Simulation summary

crystal  symmetry  theory  CBM effective mass [m_e]
Sr2ScO3F  P4/nmm  r2SCAN+D3(BJ)-ATM  0.48
AgPb2PaS5 (silver lead protactinium sulfide)  Cmc2_1  r2SCAN+rVV10  8.20
C32H26O6  P-1  r2SCAN+rVV10  3.20
C13H12N4O3S  P2_1/m  r2SCAN+rVV10  22.00
Y2STeH2  P-3m1  PBEsol+SOC  0.26
Cs2Al2P2S  C2/m  DFT-PBEsol  0.39
BaCdGaF7 (barium cadmium gallium fluoride)  C2/c  DFT-r2SCAN  0.57
Cs3Na2CuAs2  P63/mmc  r2SCAN+rVV10  0.27
Y7C2NI12  P-1  r2SCAN+rVV10  1.90
Ge5O(AsO4)6  P-31c  r2SCAN+rVV10  0.45
RbBrF2  P63/mmc  DFT-r2SCAN  1.20
Rb3Cd2MnCl9 (rubidium cadmium manganese chloride)  P-3m1  r2SCAN+U+rVV10  0.32